Simulation summary

LaY2Ag6 (P6/mmm); r²SCAN; energy above the hull (EAH): 53 meV per atom; cohesive energy (E_coh): 3.52 eV/atom; density of states at the Fermi energy: 0.75 per eV per atom; unrenormalized Sommerfeld coefficient γ_0: 15.84 mJ/(mol K²); ρ: 7.79 g/cc
cubic H (Pa-3, #205); r2SCAN+rVV10 (remark: At 298 K the displacement of H is too large for harmonic theory to hold); C_v(50 K): 0.65 k_B per atom; C_v(100 K): 1.66 k_B per atom; C_v(200 K): 2.24 k_B per atom; C_v(298 K): 2.38 k_B per atom; C_v(600 K): 2.47 k_B per atom; C_v(1000 K): 2.53 k_B per atom